First-principles data

When InMo6S8 [R-3] is calculated with DFT (r2SCAN), the cell volume (hexagonal axes) is 835.2 Å³, the number of formula units Z is 3 and the volume per atom is 18.56 Å³.

We ran SevenNet-l3i5 (machine-learned potential) on HfSnO₄ [Cmmm] and found that its cell volume V is 152.5 Å³ and its number of atoms in the cell is 12.

We ran HSE12s on Ti4Ge3O [Cmmm] and found that its volume of the conventional unit cell is 246.4 Å³ and its number of atoms in the cell is 16.

We ran DFT (r2SCAN) on CsLiIrCl₆ [P312] and found that its volume of the unit cell (9 atoms) is 272.2 Å³.